| formula | symmetry | theory | result |
|---|---|---|---|
| tetragonal InTh2 | I4/mcm, no. 140 | DFT (r2SCAN) | unit cell volume 370.0 Å³; number of atoms in the cell 12; volume per atom 30.83 Å³ |
| monoclinic HgCd2Zn3Te6 | Cm, no. 8 | DFT (r2SCAN) | unit cell volume (Z = 2) 764.5 Å³ |
| β-gallium mononitride | - | DFT-PBEsol | unit cell volume 91.02 Å³; number of formula units Z 4 |
| tetragonal In10Li5As | P4/mmm, no. 123 | r2SCAN+rVV10 | unit cell volume (Z = 1) 345.6 Å³; volume per atom 21.60 Å³ |
| ThTe4 | P4/nbm | r2SCANh | unit cell volume (10 atoms) 366.5 Å³ |
| orthorhombic GaNiCuO4 | Imma, no. 74 | DFT (r2SCAN) | unit cell volume (Z = 4) 278.6 Å³; volume per atom 9.950 Å³ |
| orthorhombic Zn2PdLaSi | Imm2, no. 44 | PET-OMat-S (machine-learned potential) | unit cell volume (Z = 2) 191.8 Å³; volume per atom 19.18 Å³ |
| tetragonal AuMoHf2 | P4/mmm, no. 123 | DFT (r2SCAN) | unit cell volume (4 atoms) 74.87 Å³; volume per atom 18.72 Å³ |
| Li4Se3S | P3m1 | PBE0 | unit cell volume (8 atoms) 148.7 Å³; volume per atom 18.58 Å³ |
| tetragonal AuCuAg4N2Te8 | P-4, no. 81 | hybrid DFT (HSE06) | unit cell volume 419.1 Å³; number of atoms in the cell 16; volume per atom 26.19 Å³ |
| monoclinic Rh10ScZr | C2/m, no. 12 | optPBE-vdW | unit cell volume (Z = 2) 361.5 Å³ |
| Ge2SiN4 | Pm | DFT (r2SCAN) | unit cell volume 163.4 Å³; number of atoms in the cell 14 |